Computed values

Cs2NdScTe4 [Pmma] by the study of doping limits (r2SCAN, against HSE06's band edges) → p-type doping limit above the valence-band top -0.37 eV, n-type doping limit below the conduction-band bottom -0.32 eV
Sr3Ta2O8 [I41/a] by the study of doping limits (r2SCAN, against HSE06's band edges) → p-type doping limit above the valence-band top 1.76 eV